SrGa2Al6 (space group P4/mmm) by r2SCAN => permittivity at 633 nm (ε1) -18, permittivity at 633 nm (ε2) 44
orthorhombic InZn2Ir2RhY3 (space group Amm2) by r2SCAN => permittivity at 633 nm (ε1) -3.2, permittivity at 633 nm (ε2) 19
orthorhombic Ga2AgBaSi (space group Imm2) by r2SCAN => permittivity at 633 nm (ε1) 7.9, permittivity at 633 nm (ε2) 18
rhombohedral In2ZnMg4Sr (space group R-3m) by r2SCAN => permittivity at 633 nm (ε1) -24, permittivity at 633 nm (ε2) 30
Y6Mg23Rh (space group Fm-3m) by r2SCAN => permittivity at 633 nm (ε1) -13, permittivity at 633 nm (ε2) 19
rhombohedral Pt6Pd3Ca2Sr (space group R-3m) by r2SCAN => permittivity at 633 nm (ε1) -9.2, permittivity at 633 nm (ε2) 24
Ca2Zn7In (space group P-4m2) by r2SCAN => permittivity at 633 nm (ε1) -12, permittivity at 633 nm (ε2) 13
La3Ni2Ga3 (space group P-62m) by r2SCAN => permittivity at 633 nm (ε1) -10, permittivity at 633 nm (ε2) 18